First-principles data

Compound	Case	Theory	Remark	Thermoelectric power at 600 K and a carrier density of 1e+18 cm⁻³ [uV/K]	Thermoelectric power at 600 K and a carrier density of 1e+19 cm⁻³ [uV/K]	Thermoelectric power at 600 K and a carrier density of 1e+20 cm⁻³ [uV/K]	Thermoelectric power at 600 K and a carrier density of 1e+21 cm⁻³ [uV/K]
zabuyelite (lithium carbonate)	valence-band holes	HSE06 + spin-orbit coupling	The holes are so heavy that they may hop rather than move in bands, which the calculation assumes	862	663	464	265